Calculated properties

| crystal | symmetry | system | method | remark | result |
|---|---|---|---|---|---|
| indium bromide InBr₃ | No. 12 | - | r²SCAN+rVV10 | - | In-projected mean phonon frequency 123 1/cm; Br-projected mean phonon frequency 111 1/cm |
| 2H-WSe₂ | - | tungsten–selenium divacancy (VW–VSe) | DFT-HSE06 | a lower state of v_Se–v_W(-1) may be missing | total magnetization for charge state q = -1 1 μB |
| Mn-Ga-Al compound Mn₃Ga₂Al₂ | No. 12 | - | DFT-r2SCAN | - | magnetization M 0.00 μ_B/atom |
| calcium copper silver germanide Ca₂Cu₃AgGe₄ | No. 115 | - | DFT-r2SCAN | - | cell volume per atom 18.0 Å3/atom |
| magnesium cadmium sulfide Mg₂CdS₃ | No. 12 | - | r²SCAN+rVV10 | - | magnetization M 0.00 μ_B/atom |
| Zr-Au-Zn compound ZrAu₂Zn₃ | No. 191 | - | DFT-r2SCAN | - | unscreened Drude plasma frequency ħω_p 4.47 eV; smallest principal value of unscreened ħω_p 3.63 eV; lowest plasmon energy 9.16 eV; plasmonic quality factor −ε_1/ε_2 at 633 nm 0.11; solar absorptivity of the opaque material 42 %; luminous transmittance T_lum for a 10 nm thin film 27 % |
| Ca₂AlTiSi₂O₉F | No. 1 | - | DFT-r2SCAN | - | bulk modulus 133 GPa |
| In₂Sb₂Se₃Te₃ | No. 10 | - | rVV10 | - | cell volume per atom 30.2 Å3/atom |
| Pu-Au-Zn compound PuAu₂Zn₃ | No. 191 | - | DFT-r2SCAN | - | DOS at E_F 1.04 per eV per atom |
| zirconium tin telluride ZrSnTe₄ | No. 36 | - | r²SCAN+rVV10 | - | aa component of the lattice thermal conductivity tensor at 300 K (BTE with r2SCAN force constants) 5.97 W m⁻¹ K⁻¹; lattice thermal conductivity along the b axis at 300 K (BTE, r2SCAN) 0.83 W m⁻¹ K⁻¹; MFP below which phonons contribute 50% of κ_lat at 300 K (r²SCAN, BTE) 45.7 nm; 4-phonon to total scattering rate ratio for heat-carrying modes (phonon BTE, r2SCAN, 300 K) 5.0 %; κ_lat along the highest-conductivity axis (T = 300 K, r2SCAN+rVV10) 6.0 W m⁻¹ K⁻¹ |
| hafnium zirconium nitride HfZr₅N₆ | No. 12 | - | DFT-r2SCAN | - | color coordinate L* 97; CIE a* -2; CIELAB yellow-blue coordinate b* 8; chroma in the CIE L*a*b* colour space 8 |
| palladium sulfide Pd₃S₂ | No. 155 | - | DFT-r2SCAN | - | bulk modulus 113 GPa |
| CdZn4Se5 | I-4m2 | - | DFT-r2SCAN | - | Raman shift of the strongest line 236 1/cm; percent area of the most intense Raman band 22; Raman scattering efficiency of the most intense mode 38 ×10⁻⁹ per cm per sr; sum of the scattering efficiencies of all Raman lines 180 ×10⁻⁹ per cm per sr; mean ε_∞ 6.47 |
| sodium chromium hydride Na₃Cr₂H₉ | No. 164 | - | DFT-r2SCAN | - | mean atomic spin moment of chromium including its induced spin density 2.94 μB |
| zirconium carbide Zr₃C₂ | No. 164 | under biaxial strain of +1.5% in the (112̄0) plane | DFT-HSE06 | - | frequency of the lowest Γ-point optical mode (negative values denote imaginary frequencies) 116.1 1/cm |
| Ta3Mn4Al | P4/mmm | - | DFT-r2SCAN | - | rigidity modulus 97.2 GPa; modulus of elasticity 246 GPa; Poisson's ratio 0.27; density ρ 11.2 g cm⁻³; incompressibility K 173 GPa; A_U 0.11 |
| Y2Rh2Cu | Immm | - | DFT-HSE06 | - | enthalpy of formation -0.81 eV/atom |
| lithium tantalum fluoride LiTaF₆ | No. 148 | F interstitial (Fᵢ) | r²SCAN with HSE06 band edges | - | charge-state transition level (+1/0) referenced to the VBM 1.44 eV; charge-state transition level (+1/0) under the CBM 7.17 eV; charge-state transition level (0/-1) referenced to the VBM 3.28 eV; charge-state transition level (0/-1) under the CBM 5.33 eV |
| gallium aluminum nitride GaAl₃N₄ | No. 8 | Ho dopant on a Ga site (HoGa) | r²SCAN with HSE06 band edges | - | unpaired electron count excluding 4f shells at charge +1 1; unpaired electron count excluding 4f shells at charge 0 0.00 |
| BaMn₂AsP | No. 107 | - | DFT-r2SCAN | - | maximum phonon wavenumber 308 1/cm; frequency of the highest longitudinal optical (LO) mode at the Γ point 308 1/cm; centroid of the phonon DOS 165 1/cm; Debye temperature from the mean lattice vibrational frequency 316 K; maximum phonon gap width Δω_max 21 1/cm; zero-point vibrational energy 30.6 meV/atom |
| C10H8CdN6S2 | Cmce | - | r²SCAN+rVV10 | - | H 1s orbital occupancy per atom 0.6; hydrogen 1s band centre (filled states only, valence band top at zero) -6.39 eV; S 3p orbital occupancy per atom 4.3; sulfur 3p band centre (filled states only, valence band top at zero) -1.68 eV |
| hafnium nickel silicide HfNiSi | No. 166 | Zr dopant on a Hf site (ZrHf) (10-fold site), doped with 8.33% zirconium | DFT-HSE06 | doubtful: the cells may differ in a second way, such as a distortion that only some of them made, so their differences needn't come from the stated change | calculated maximum gap around the Fermi energy 0.289 eV; calculated occupied-unoccupied gap 0.289 eV |
| lead cadmium zinc selenide PbCd₂ZnSe₄ | No. 6 | - | SevenNet-0 (machine-learned potential) | - | G_VRH 8.83 GPa; aggregate Young's modulus Y (VRH) 24.70 GPa; Poisson's ratio ν_H in the Hill approximation 0.399; aggregate compressional wave velocity V_P 3.064 km s⁻¹; shear sound speed (polycrystalline) 1.258 km s⁻¹; Debye temperature from elastic constants 136.0 K |
| tetragonal Be2GeSiAs4 | I-4 | Ce replacing Ge | r²SCAN with HSE06 band edges | - | no-phonon line energy for hole trapping by the defect in charge state -1 0.69 eV; relaxation energy E_rel (hole capture, initial charge -1) 0.07 eV; PL peak position for radiative hole capture by the -1 charge state 0.62 eV; emission bandwidth at 300 K for hole capture by a center of charge -1 0.14 eV |